DFT results

Task: estimate the BSE on r2SCAN result for (NO)(PF6) in R3m.
Answer: O K-edge linear dichroism 15.84 Mb and E_CBM − E_peak for the first O K-edge XANES peak (BSE) 8.6 eV

Q: What does BSE on r2SCAN give for CuGaOS in P21/c?
A: The O K-edge linear dichroism is 1.93 Mb and the E_CBM − E_peak for the first O K-edge XANES peak (BSE) is -1.3 eV.